DFT results

| crystal | space group | functional | result |
|---|---|---|---|
| rhombohedral BaLaTe₂ (barium lanthanum telluride) | R3̄m | PBEsol | unit cell volume (hexagonal axes) 437.0 Å³; number of formula units Z 3; volume per atom 36.42 Å³ |
| ZrSiO4 | F-43m | PBE | unit cell volume (Z = 4) 570.4 Å³ |
| tetragonal Ba₄H₄At₃Cl | I4mm | optB86b-vdW | unit cell volume (24 atoms) 685.5 Å³ |
| monoclinic BiSbIn₂S₆ | Pm | r2SCAN | unit cell volume (Z = 1) 254.5 Å³ |